DFT results

Q: What does DFT-HSE06 give for the point defect Cu_Be in BeSeO₃·H₂O (space group P2₁2₁2₁, No. 19)?
A: The (0/+) defect level above the top of the valence band is 0.40 eV, the (0/+) defect level below the bottom of the conduction band is 6.18 eV, the (-/0) defect level above the top of the valence band is 3.78 eV, the (-/0) defect level below the bottom of the conduction band is 2.80 eV, the (2-/-) defect level above the top of the valence band is 5.07 eV and the (2-/-) defect level below the bottom of the conduction band is 1.51 eV.

Q: What does r²SCAN with HSE06 band edges give for K on Ba's site in Ba2LaSbO6 (space group R-3)?
A: The (-/0) defect level above the top of the valence band is 0.89 eV and the (-/0) defect level below the bottom of the conduction band is 4.97 eV.

Q: What does r²SCAN with HSE06 band edges give for the point defect N_Al in Al₃GaN₄ (space group Cm, No. 8) (on the 2a site, fractional coordinates 0.5, 0, 0.5) (remark: further charges may be stable)?
A: The (2-/-) defect level above the top of the valence band is 3.48 eV, the (2-/-) defect level below the bottom of the conduction band is 1.41 eV, the (3-/2-) defect level above the top of the valence band is 3.96 eV and the (3-/2-) defect level below the bottom of the conduction band is 0.93 eV.

Q: What does DD-RSH-CAM give for the point defect Mg_Ca in anhydrite II (CaSO₄)?
A: The (0/+) defect level above the top of the valence band is 1.89 eV, the (0/+) defect level below the bottom of the conduction band is 8.94 eV, the (2-/0) defect level above the top of the valence band is 8.62 eV and the (2-/0) defect level below the bottom of the conduction band is 2.21 eV.

Q: What does r²SCAN+rVV10 with HSE06 band edges give for the point defect V_Cd in ZnCdSe₂ (space group Pmn2₁, No. 31) (remark: further charges may be stable)?
A: The (2-/-) defect level above the top of the valence band is 0.85 eV and the (2-/-) defect level below the bottom of the conduction band is 1.00 eV.

Task: estimate the r²SCAN with HSE06 band edges result for Cd vacancy in K3Cd2SbO6 (space group C2/m).
Answer: (2-/-) defect level above the top of the valence band 1.52 eV and (2-/-) defect level below the bottom of the conduction band 1.81 eV

Task: estimate the r²SCAN+rVV10 with HSE06 band edges result for the point defect V_In in chalcopyrite AlInAs₂ (space group I4̄2d, No. 122) (remark: further charges may be stable).
Answer: (2-/+) defect level above the top of the valence band 0.68 eV, (2-/+) defect level below the bottom of the conduction band 0.96 eV, (3-/2-) defect level above the top of the valence band 1.15 eV and (3-/2-) defect level below the bottom of the conduction band 0.49 eV

Task: estimate the DD-RSH-CAM result for the point defect Br_S in Pt₂KS₃ (space group R3̄m, No. 166).
Answer: (0/+) defect level above the top of the valence band 1.38 eV, (0/+) defect level below the bottom of the conduction band 1.13 eV, (-/0) defect level above the top of the valence band 2.07 eV and (-/0) defect level below the bottom of the conduction band 0.43 eV